First-principles data

* amorphous Si59C30H11 at 2.535 g/cm³: r2SCAN+rVV10 (remark: a learned potential made the glass) 300 K min. thermal conductivity (Cahill-Pohl) 1.4 W/mK, Cahill-Pohl lower limit to the thermal conductivity at high T 1.9 W/mK, longitudinal acoustic velocity 8.63 km s⁻¹, transverse sound speed c_T 5.22 km s⁻¹
* a-La-Al-O-N (cation ratio La:Al = 52:48, N/(N+O) = 0.29): r2SCAN+rVV10 (remark: a learned potential made the glass) 300 K min. thermal conductivity (Cahill-Pohl) 0.88 W/mK, Cahill-Pohl lower limit to the thermal conductivity at high T 0.99 W/mK, longitudinal acoustic velocity 5.28 km s⁻¹, transverse sound speed c_T 2.71 km s⁻¹